At the r2SCAN level, YRhGa3Ge [I4mm] shows an intensity reflection coefficient at 450 nm of 54 %, an intensity reflection coefficient at 550 nm of 56 %, an intensity reflection coefficient at 633 nm of 54 % and an intensity reflection coefficient at 650 nm of 54 %.
According to r2SCAN, SrCa2GeO [P4/mmm, tetragonal] has an intensity reflection coefficient at 450 nm of 36 %, an intensity reflection coefficient at 550 nm of 34 %, an intensity reflection coefficient at 633 nm of 35 % and an intensity reflection coefficient at 650 nm of 35 %.
At the r2SCAN level, ordered BaPt2Sb1.5As0.5 [P-4m2, tetragonal] shows an intensity reflection coefficient at 450 nm of 35 %, an intensity reflection coefficient at 550 nm of 47 %, an intensity reflection coefficient at 633 nm of 53 % and an intensity reflection coefficient at 650 nm of 54 %.
At the r2SCAN level, ZrPtSn [P6_3mc, hexagonal] shows an intensity reflection coefficient at 450 nm of 47 %, an intensity reflection coefficient at 550 nm of 53 %, an intensity reflection coefficient at 633 nm of 51 % and an intensity reflection coefficient at 650 nm of 50 %.